| Formula | Space group | System | Functional | Result |
|---|---|---|---|---|
| Mg-Sc-Li compound Mg$_2$Sc$_2$Li | I4/mmm | on the lattice of Mg2Sc2Cu | PBEsol | mean nearest-neighbour (NN) spacing 2.930 Å; ⟨d$_{NN}$⟩ (Li site, 8-fold coordination) 2.857 Å |
| sodium indium gallium sulfide Na$_2$InGaS$_4$ | I$\bar{4}$ | on the lattice of Na2InGaSe4 | r2SCAN | mean nearest-neighbour (NN) spacing 2.520 Å; ⟨d$_{NN}$⟩ (S site, 4-fold coordination) 2.710 Å |